When EuNi5As3 (021) [Cmcm] (terminated by a half-occupied layer of Ni, with Eu beneath) is calculated with DFT-r2SCAN, the magnetic moment within the atomic spheres of the uppermost Eu atoms is 6.84 μB. We ran HSE06 + SOC on electron transport in Sr3SnSe4 [P4/mmm] and found that its peak relaxation-time-normalized power factor at 300 K is 8.5 ×10¹⁰ W/(m K² s), its peak relaxation-time-normalized power factor at 600 K is 16 ×10¹⁰ W/(m K² s) and its peak relaxation-time-normalized power factor at 900 K is 34 ×10¹⁰ W/(m K² s). We ran DFT-r2SCAN on HfIrSn [P-62m] and found that its K_0 is 180 GPa. When NaCeCuCl6 [C2/c] is calculated with r2SCAN+rVV10, the spin polarization of the density of states at the Fermi level is 100 %. When BaAgIn2Ge [I4mm] is calculated with DFT-r2SCAN, the barium 5d density of states at the Fermi energy per eV per barium atom is 0.26, the silver 4d density of states at the Fermi energy per eV per silver atom is 0.032, the indium 5s density of states at the Fermi energy per eV per indium atom is 0.054, the indium 5p density of states at the Fermi energy per eV per indium atom is 0.22, the germanium 4s density of states at the Fermi energy per eV per germanium atom is 0.009 and the germanium 4p density of states at the Fermi energy per eV per germanium atom is 0.16. When Ga4SnS7 [Pmn21] is calculated with DFT-r2SCAN, the stiffness coefficient c11 is 55.4 GPa, the stiffness coefficient c12 is 16.9 GPa, the stiffness coefficient c13 is 8.0 GPa, the stiffness coefficient c22 is 50.6 GPa, the stiffness coefficient c23 is 5.0 GPa and the stiffness coefficient c33 is 74.6 GPa. We ran DFT-r2SCAN on Ca4MgIn3 [R-3m] and found that its CIELAB lightness L* is 80, its CIELAB red-green coordinate a* is -3, its b* (CIELAB color) is -5 and its CIE 1976 a,b chroma is 5. We ran DFT-r2SCAN on Mn4GaSe8 [F-43m] and found that its manganese 3d density of states at the Fermi energy per eV per manganese atom is 0.21, its gallium 4s density of states at the Fermi energy per eV per gallium atom is 0.033, its gallium 4p density of states at the Fermi energy per eV per gallium atom is 0.048 and its selenium 4p density of states at the Fermi energy per eV per selenium atom is 0.25. When MgIn5Ga [P4/mmm] is calculated with DFT-r2SCAN, the 5s orbital population per In atom (occupied states) is 1.2, the In 5s-band center vs. E_F (occupied states) is -4.94 eV, the 5p orbital population per In atom (occupied states) is 2.0, the In 5p-band center vs. E_F (occupied states) is -3.44 eV, the 4s orbital population per Ga atom (occupied states) is 1.2 and the Ga 4s-band center vs. E_F (occupied states) is -5.71 eV. We ran r2SCAN with hybrid band edges on the 4H-SiC–amorphous Ca0.9Ti0.1O1.1 interface (remark: a learned potential made the glass) and found that its valence band offset (4H-SiC relative to Ca0.9Ti0.1O1.1) is 2.578 eV. When Ni2Ir [P-3m1] is calculated with DFT-r2SCAN, the average partial charge on nickel by Bader partitioning is 0.14 e and the average partial charge on iridium by Bader partitioning is -0.29 e. We ran DFT-r2SCAN on Co2NiSb6 [P-31m] and found that its volume is 20.8 A^3/atom. We ran DFT-r2SCAN on LaRhPtIn [P-6m2] and found that its lanthanum 5d density of states at the Fermi energy per eV per lanthanum atom is 0.62, its lanthanum 4f density of states at the Fermi energy per eV per lanthanum atom is 0.050, its rhodium 4d density of states at the Fermi energy per eV per rhodium atom is 0.45, its platinum 5d density of states at the Fermi energy per eV per platinum atom is 0.15, its indium 5s density of states at the Fermi energy per eV per indium atom is 0.056 and its indium 5p density of states at the Fermi energy per eV per indium atom is 0.40. When Sc2Ru [I4/mmm] is calculated with DFT-r2SCAN, the rigidity modulus is 49.6 GPa, the E is 125 GPa, the Poisson ratio is 0.26, the mass per unit volume is 5.33 g/cm^3, the bulk modulus (K) is 80.1 GPa and the universal anisotropy index A^U is 1.1. We ran r2SCAN+rVV10 on C15H12ClNO2 [C2] and found that its H–N nearest-neighbor distance is 1.03 Å, its C–H nearest-neighbor distance is 1.08 Å, its C–O nearest-neighbor distance is 1.24 Å, its C–C nearest-neighbor distance is 1.39 Å and its C–Cl nearest-neighbor distance is 1.74 Å. We ran r2SCAN+rVV10 on BaLaCl4 [C2/c] and found that its ε_2 at 3 eV excluding the intraband (Drude) term is 0.66 and its ε_2 at 5 eV excluding the intraband (Drude) term is 0.16. When holes in Ca2Ta2O7 [C2/m] is calculated with r2SCAN + SOC, the peak relaxation-time-normalized power factor at 300 K is 13 ×10¹⁰ W/(m K² s), the peak relaxation-time-normalized power factor at 600 K is 21 ×10¹⁰ W/(m K² s) and the peak relaxation-time-normalized power factor at 900 K is 23 ×10¹⁰ W/(m K² s). When FePd3O6 [Cmmm] is calculated with r2SCAN+U, the effective hole mass along the crystallographic c axis is 1.4 m_e, the m_h* along a is 4.2 m_e and the m*_h,b is 6.0 m_e. We ran DFT-r2SCAN on TaV5Ga6 [P2/m] and found that its Ga–Ga nearest-neighbor distance is 2.67 Å, its V–V nearest-neighbor distance is 2.70 Å and its Ta–V nearest-neighbor distance is 2.74 Å. When Zn2SiO4 (001) [Pbca] (terminated by 2 O, with Zn beneath) is calculated with DFT-r2SCAN, the surface energy per unit area is 0.72 J m-2. We ran DFT-r2SCAN on Ca5InGa4 [P4/mmm] and found that its hyperbolic window width is 0.00 eV and its ⟨ε_2^inter⟩ (800–2500 nm) is 15. We ran r2SCAN+rVV10 on Rb2CaCe2S6 [C2/m] and found that its m*_h,b is 1.7 m_e, its hole band mass in a direction inclined at 2° to [100] is 2.1 m_e and its hole effective mass at 2° from the normal to the ab plane is 6.2 m_e. When Al5PAs3Sb [Imm2] is calculated with rev-vdW-DF2, the computed lowest direct band-gap energy E_dir is 1.187 eV. When GaSiSe [R-3m] is calculated with r2SCAN+rVV10 (remark: without LO-TO splitting), the highest optical phonon frequency at Γ is 514 cm-1. When C4N4S4Cl2 [Pbca] is calculated with r2SCAN+rVV10, the E(VB) − E(VB−1) is 0.03 eV. We ran r2SCAN+rVV10 on a substitutionally disordered alloy of Pb0.75Sn0.25O [P4/nmm] and found that its volume is 19.2 A^3/atom. When C14H40Si6 [P-1] is calculated with r2SCAN+rVV10 shifted to the HSE06 gap, the index of refraction at 589 nm along a principal axis tilted 31° from a is 1.66, the refractive index n for 589 nm light polarised at 35° to the c axis is 1.67 and the refractive index n for 589 nm light polarised at 56° to the c axis is 1.67. We ran DFT-r2SCAN on SnTaS2 [P-6m2] and found that its EFG V_zz (Sn) is 16.2 ×10²¹ V/m², its EFG asymmetry (Sn) is 0.00, its EFG V_zz (Ta) is -9.86 ×10²¹ V/m², its EFG asymmetry (Ta) is 0.00, its Ta quadrupolar coupling magnitude is 756 MHz and its frequency of the uppermost Ta NQR line is 162 MHz. We ran G0W0+BSE on CH4N2Se [Pmc21] (on the lattice of CH4N2S) (remark: doubtful: a control may not isolate what it is meant to, or may not be quite as described) and found that its binding energy of the first direct exciton is 1.063 eV, its energy of the lowest optically active exciton is 4.736 eV and its refractive index n at 589 nm with electron-hole interaction is 1.883. When famatinite-type Cu3SbSe4 is calculated with r2SCAN0, the computed band gap E_g is 1.13 eV. Experiment gives it a band gap of 0.31 eV (300 K, reported gaps scatter widely, probably defects, absorption). When SrCuInS3 [P21/m] is calculated with DFT-r2SCAN, the ion-clamped dielectric constant is 6.42, the ionic permittivity is 10.0, the refractive index (RI) is 2.53, the birefringence magnitude is 0.339, the reflectivity below the band gap is 0.188 and the electronic contribution to the polarizability is 20.1 Å³ per formula unit. When the Ni_{Sc} defect in Y3ScO6 [Cmc21] is calculated with r2SCAN with HSE06 band edges, the spectral width of the emission at T = 300 K (h⁺ capture, initial q = -2) is 0.68 eV.